Computed values

According to r2SCAN meta-GGA, cubic Nb2ReRh in Fm-3m has a density of 12.20 g/cm³, a cohesive energy of 6.73 eV/atom and a states at Fermi level of 0.662 per eV per atom.

According to ΔSCF r²SCAN with Berry-phase dipoles, OV (q = 0) in cubic (3C) SiC has a Stark dipole along z of -0.647 D.

At the r²SCAN+U level, monoclinic Cr2F5 in C2/c shows a spin polarisation of a current along its best direction of 0.0 %, a largest altermagnetic splitting of 0.00 eV, a mean altermagnetic splitting of 0.000 eV and a lead of the best altermagnetic order over the best other of -0.5 meV per magnetic atom.

At the r2SCAN meta-GGA level, cubic Lu4RhCd in F-43m shows a density of 10.46 g/cm³, an energy above competing phases of -15 meV/atom, a cohesive energy of 4.49 eV/atom and a states at Fermi level of 0.87 per eV per atom.

According to r2SCAN meta-GGA, monoclinic Li5Be2Cd3P5 in C2 has a bulk modulus of 65 GPa.

According to DFT-LDA, hexagonal AcH3 in P63/m has a depth of absorption at 30.4 nm by TDDFT of 78.6 nm, a depth of absorption at 58.4 nm by TDDFT of 13.9 nm, a reflectance at 30.4 nm by TDDFT of 0.28 %, a reflectance at 58.4 nm by TDDFT of 2.9 % and a depth of absorption at 30.4 nm over that at 58.4 nm of 5.7.

At the r²SCAN+U level, orthorhombic Mn3Pd2F10 in Pnnm shows a density of 4.66 g/cm³ and an energy above competing phases of 17 meV/atom.

According to HSE06 hybrid DFT, high-temperature monoclinic BiPO4 has a computed least direct gap of 5.55 eV.